First-principles data

cerium ditelluride (CeTe2) in P4/nmm | r²SCAN+rVV10 | computed energy band gap 0.00 eV